Simulation summary

Calculations on a two-dimensional structure of SnNiO2Cl2 (Pmm2, #25) (2-layer slab) with rev-vdW-DF2 yield a cleavage energy Ecl of 0.36 J/m^2.
Calculations on SnAgSc (F-43m, #216) with GGA-PBEsol yield a ν_VRH of 0.302, a longitudinal wave velocity of the polycrystalline aggregate of 4.536 km s⁻¹, a transverse wave speed cT in a polycrystalline solid of 2.414 km s⁻¹, a Debye temperature ΘD from the average sound velocity of 286.1 K and a mean carrier speed at the Fermi energy of 3.505 10⁵ m/s.